DFT results

Formula	Space group	Case	Theory	Mean width of the phonons, as a share of their frequency, at 300 K by the Boltzmann equation in HSE06 [%]	Share of the lattice thermal conductivity that is tunnelling between modes at 300 K by the Boltzmann equation in HSE06 [%]
CoCr(BO3)2	R-3	temperature: 300	Boltzmann equation in the hybrid HSE06	0.57	0.53
Mg3NiO4	Pm-3m	temperature: 300, grain: 20	Boltzmann equation in the hybrid HSE06	0.92	1.66